Simulation summary

Task: estimate the r2SCAN+rVV10 result for K₂N₂Se (C2/c, no. 15).
Answer: volume of the conventional unit cell (Z = 4) 470.0 Å³

Q: What does HSE06 give for In₄AlN₂Sb₃ (R3m, no. 160)?
A: The volume of the conventional unit cell (hexagonal axes) is 751.9 Å³ and the number of formula units Z is 3.

Task: estimate the PET-OMat-S (machine-learned potential) result for Al₂GaP₂As (Cm, no. 8).
Answer: volume of the conventional unit cell 522.2 Å³ and number of formula units Z 4

Task: estimate the PBE result for Fe2PtPdNi2 (P2/m).
Answer: volume of the conventional unit cell 78.15 Å³, number of atoms in the cell 6 and volume per atom 13.03 Å³